We ran PBEsol on intermetallic Y3AgCd2 [P-3m1, trigonal] and found that its unit cell volume (6 atoms) is 145.9 Å³.
When the rhodium copper germanide Rh2CuGe [Fm-3m, cubic] is calculated with LDA, the unit cell volume is 201.9 Å³, the number of formula units Z is 4 and the volume per atom is 12.62 Å³.
When intermetallic Mo2AlRh [Cmmm, orthorhombic] is calculated with PET-OMat-S (machine-learned potential), the unit cell volume is 120.0 Å³ and the number of atoms in the cell is 8.
We ran r2SCAN on Zn4S3Se [Pmm2, orthorhombic] and found that its unit cell volume is 162.4 Å³ and its number of formula units Z is 1.
We ran PBEsol on Ti2Ta [P6/mmm] and found that its unit cell volume is 50.73 Å³ and its number of atoms in the cell is 3.
When vanadium aluminium carbide MAX phase [P63/mmc, hexagonal] is calculated with r2SCAN+D4, the unit cell volume is 93.84 Å³ and the number of formula units Z is 2.
We ran r2SCAN+SOC on NbMo3 [Immm] and found that its unit cell volume is 258.5 Å³ and its number of formula units Z is 4.
When pyrochlore Ta2Sn2O7 is calculated with r2SCAN0, the unit cell volume is 1184 Å³, the number of formula units Z is 8 and the volume per atom is 13.46 Å³.